First-principles data

DFT-HSE06 predicts that Ru3CoAgAl4 (Fmm2) (+2.4% biaxial strain in the (001) plane) has a spin polarization ratio near the Fermi energy of -17.72 % and a maximum atom-resolved spin moment of 2.364 μ_B.

r2SCAN+U predicts that CrO24P6Ta3 (R3, rhombohedral) has an E_VBM − E_VBM(opposite spin) of 0.83 eV and an opposite-spin conduction band edge above the CBM of 0.03 eV.